Computed values

crystal & space group & case & functional & remark & r2SCAN lattice thermal conductivity κ$_{lat}$ in the b direction at 300 K from the Boltzmann transport equation with one element's mass altered [W m-1 K-1] & c-axis lattice thermal conductivity at 300 K from the Boltzmann transport equation in r2SCAN with the atomic mass of one element altered [W m-1 K-1] \\
\hline
Pt2InSe3 & P-3m1 & temperature: 300, mass of: Se, mass: 195.0 & Boltzmann equation in r2SCAN, with Se's mass set to 195 & without scattering by electrons; metallic, and in good metals electrons carry most of the heat; the lattice part leaves out scattering by electrons, so may be too high & 2.01 & 0.70 \\